## InPS₄ [I4̄, #82]
r2SCAN+rVV10, averaged at 300 K results
mean hole effective mass mh*: 0.978 mₑ

## SrSnS₃ [Pnma, #62]
r2SCAN, averaged at 300 K results
mean hole effective mass mh*: 1.02 mₑ

## LiScPtSn [F4̄3m, #216]
r2SCAN+rVV10, averaged at 300 K results
mean hole effective mass mh*: 0.35 mₑ

## YSnSbO₆ [P312, #149]
a calculation of effective masses (r2SCAN on HSE06's structure, without spin-orbit coupling) results
mean hole effective mass mh*: 5.76 mₑ
electron density-of-states effective mass: 0.40 mₑ
m*e along the lightest axis: 0.38 mₑ
effective electron mass mn* in the direction of largest mass: 0.47 mₑ
splitting between the lowest and next conduction bands at the conduction band minimum: 3.19 eV
hole density-of-states effective mass: 14.26 mₑ

## Sr₂SnO₄ [Cmce, #64]
r2SCAN, averaged at 300 K results
mean hole effective mass mh*: 6.16 mₑ

## CdSnI4 [Pmma]
r2SCAN, averaged at 300 K results
mean hole effective mass mh*: 0.44 mₑ

## InSeBr [P3m1]
r2SCAN+rVV10, averaged at 300 K results
mean hole effective mass mh*: 2.52 mₑ

## HfSn₂SeS₅ [P3m1, #156]
r2SCAN+rVV10, averaged at 300 K results
mean hole effective mass mh*: 0.43 mₑ

## Sn3Te2Br2 [R-3m]
r2SCAN+rVV10, averaged at 300 K results
mean hole effective mass mh*: 0.42 mₑ

## Zn₂SiO₄-II
a calculation of effective masses (r2SCAN on HSE06's structure, without spin-orbit coupling) results
mean hole effective mass mh*: 5.41 mₑ
electron density-of-states effective mass: 0.36 mₑ
m*e along the lightest axis: 0.36 mₑ
effective electron mass mn* in the direction of largest mass: 0.38 mₑ
splitting between the lowest and next conduction bands at the conduction band minimum: 3.89 eV
hole density-of-states effective mass: 15.72 mₑ

## 1T-Lu₂CCl₂
r2SCAN+rVV10, averaged at 300 K results
mean hole effective mass mh*: 2.46 mₑ

## TlCrSnS₄ [Pm, #6]
r2SCAN+rVV10, averaged at 300 K results
mean hole effective mass mh*: 1.08 mₑ

## ordered Ge₀.₅Si₂.₅P₂ [Imm2, #44]
r2SCAN, averaged at 300 K results
mean hole effective mass mh*: 0.31 mₑ

## KAsO₂ [Pbcm, #57]
r2SCAN, averaged at 300 K results
mean hole effective mass mh*: 7.21 mₑ

## CuCrS₂ [R3m, #160]
r2SCAN, averaged at 300 K results
mean hole effective mass mh*: 1.25 mₑ

## Li₂Hf₃ON₄ [Immm, #71]
r2SCAN, averaged at 300 K results
mean hole effective mass mh*: 0.45 mₑ

## LaInO₃ [R3c, #161]
a calculation of effective masses (r2SCAN on HSE06's structure, without spin-orbit coupling) results
mean hole effective mass mh*: 3.31 mₑ
electron density-of-states effective mass: 0.48 mₑ
m*e along the lightest axis: 0.39 mₑ
effective electron mass mn* in the direction of largest mass: 0.55 mₑ
splitting between the lowest and next conduction bands at the conduction band minimum: 1.43 eV
hole density-of-states effective mass: 11.83 mₑ

## Cs₂Hg₃Ge₂S₈ [P1̄, #2]
r2SCAN+rVV10, averaged at 300 K results
mean hole effective mass mh*: 1.78 mₑ

## PtGeS [Pca2₁, #29]
a calculation of effective masses (r2SCAN on HSE06's structure, without spin-orbit coupling) results
mean hole effective mass mh*: 0.42 mₑ
electron density-of-states effective mass: 0.69 mₑ
m*e along the lightest axis: 0.22 mₑ
effective electron mass mn* in the direction of largest mass: 0.38 mₑ
splitting between the lowest and next conduction bands at the conduction band minimum: 0.64 eV
hole density-of-states effective mass: 1.21 mₑ

## K₂PdO₂ [Immm, #71]
r2SCAN+rVV10, without spin-orbit coupling, averaged at 300 K results
mean hole effective mass mh*: 2.34 mₑ

## RbCdBO₃ [P2₁3, #198]
a calculation of effective masses (r2SCAN on HSE06's structure, without spin-orbit coupling) results
mean hole effective mass mh*: 3.41 mₑ
electron density-of-states effective mass: 0.41 mₑ
m*e along the lightest axis: 0.41 mₑ
effective electron mass mn* in the direction of largest mass: 0.41 mₑ
splitting between the lowest and next conduction bands at the conduction band minimum: 3.24 eV
hole density-of-states effective mass: 13.90 mₑ

## Ba₂FeTaO₆ [Fm3̄m, #225]
r2SCAN, averaged at 300 K results
mean hole effective mass mh*: 1.07 mₑ

## CsMnP [P4/nmm, #129]
r2SCAN+rVV10, averaged at 300 K results
mean hole effective mass mh*: 0.87 mₑ

## NaCr₅Se₈ [C2/m, #12]
r2SCAN, averaged at 300 K results
mean hole effective mass mh*: 1.27 mₑ

## CsCl-type TlBr [Pm3̄m, #221]
r2SCAN+rVV10, averaged at 300 K results
mean hole effective mass mh*: 0.42 mₑ
experimental value: hole mass = 0.7 m_e (cubic, polaron)

## HfSe₂S [P2₁/m, #11]
r2SCAN+D4, averaged at 300 K results
mean hole effective mass mh*: 1.08 mₑ

## LiLuS2 [R-3m]
a calculation of effective masses (r2SCAN on HSE06's structure, without spin-orbit coupling) results
mean hole effective mass mh*: 0.92 mₑ
electron density-of-states effective mass: 1.18 mₑ
m*e along the lightest axis: 0.42 mₑ
effective electron mass mn* in the direction of largest mass: 0.57 mₑ
splitting between the lowest and next conduction bands at the conduction band minimum: 3.22 eV
hole density-of-states effective mass: 2.46 mₑ

## litharge-type SnO
a calculation of effective masses (r2SCAN on HSE06's structure, without spin-orbit coupling) results
mean hole effective mass mh*: 1.09 mₑ
electron density-of-states effective mass: 0.53 mₑ
m*e along the lightest axis: 0.26 mₑ
effective electron mass mn* in the direction of largest mass: 0.45 mₑ
splitting between the lowest and next conduction bands at the conduction band minimum: 0.00 eV
hole density-of-states effective mass: 1.99 mₑ

## γ-AgI
r2SCAN+rVV10, averaged at 300 K results
mean hole effective mass mh*: 0.81 mₑ

## MgGeN2 [Pmc21]
r2SCAN, averaged at 300 K results
mean hole effective mass mh*: 1.53 mₑ

## Sr₂PbSe₃ [P4/mmm, #123]
r2SCAN+rVV10, averaged at 300 K results
mean hole effective mass mh*: 0.21 mₑ

## TlLaCd₃Se₅ [P3m1, #156]
r2SCAN+rVV10, averaged at 300 K results
mean hole effective mass mh*: 0.97 mₑ